{"formula": "LaPtCuSn2", "sg": "#119", "xc": "r2SCAN meta-GGA", "unscreened Drude plasma energy [eV]": 5.12, "minimum Drude plasma frequency over polarization directions [eV]": 4.78, "energy of the lowest plasmon mode [eV]": 12.69, "solar absorptivity of the opaque material [%]": 46, "VLT (10 nm film) [%]": 33, "spectral extent of optical hyperbolicity [eV]": 0.00}
{"formula": "La2In3", "sg": "#127", "xc": "r2SCAN meta-GGA", "unscreened Drude plasma energy [eV]": 2.74, "energy of the lowest plasmon mode [eV]": 11.54, "plasmonic figure of merit −ε′/ε″ at 633 nm": 0.19, "solar absorptivity of the opaque material [%]": 42, "VLT (10 nm film) [%]": 24, "spectral extent of optical hyperbolicity [eV]": 0.00}
{"formula": "Ca2Ni3SnGe", "sg": "#51", "xc": "r2SCAN meta-GGA", "unscreened Drude plasma energy [eV]": 2.78, "minimum Drude plasma frequency over polarization directions [eV]": 1.22, "energy of the lowest plasmon mode [eV]": 13.37, "plasmonic figure of merit −ε′/ε″ at 633 nm": 0.32, "solar absorptivity of the opaque material [%]": 43, "VLT (10 nm film) [%]": 32}
{"formula": "Sc6Cu5Al", "sg": "#65", "xc": "r2SCAN meta-GGA", "unscreened Drude plasma energy [eV]": 3.65, "minimum Drude plasma frequency over polarization directions [eV]": 3.48, "energy of the lowest plasmon mode [eV]": 13.18, "plasmonic figure of merit −ε′/ε″ at 633 nm": 0.10, "solar absorptivity of the opaque material [%]": 44, "VLT (10 nm film) [%]": 42}
{"formula": "Sc3WB7", "sg": "#63", "xc": "r2SCAN meta-GGA", "unscreened Drude plasma energy [eV]": 1.82, "minimum Drude plasma frequency over polarization directions [eV]": 1.54, "energy of the lowest plasmon mode [eV]": 20.60, "solar absorptivity of the opaque material [%]": 51, "VLT (10 nm film) [%]": 29, "spectral extent of optical hyperbolicity [eV]": 0.00}
{"formula": "Y5Pd4Ag", "sg": "#123", "xc": "r2SCAN meta-GGA", "unscreened Drude plasma energy [eV]": 5.57, "energy of the lowest plasmon mode [eV]": 11.10, "plasmonic figure of merit −ε′/ε″ at 633 nm": 0.71, "solar absorptivity of the opaque material [%]": 39, "VLT (10 nm film) [%]": 51, "spectral extent of optical hyperbolicity [eV]": 0.00}
{"formula": "ZrNiC", "sg": "P-62m", "xc": "r2SCAN meta-GGA", "unscreened Drude plasma energy [eV]": 1.73, "minimum Drude plasma frequency over polarization directions [eV]": 1.43, "energy of the lowest plasmon mode [eV]": 18.45, "solar absorptivity of the opaque material [%]": 51, "VLT (10 nm film) [%]": 27, "spectral extent of optical hyperbolicity [eV]": 0.00}
{"formula": "Mg5Ga3", "sg": "I4/mcm", "xc": "r2SCAN meta-GGA", "unscreened Drude plasma energy [eV]": 5.34, "energy of the lowest plasmon mode [eV]": 12.70, "plasmonic figure of merit −ε′/ε″ at 633 nm": 1.3, "solar absorptivity of the opaque material [%]": 21, "VLT (10 nm film) [%]": 18, "spectral extent of optical hyperbolicity [eV]": 0.00}